Computed values

## Cs2BaCaCl6 in Fm-3m
r²SCAN+rVV10 results
total magnetic moment: 0.00 μB per formula unit

## Lu2Au3Al5 in Cmc21
r2SCAN meta-GGA results
total magnetic moment: 0.00 μB per formula unit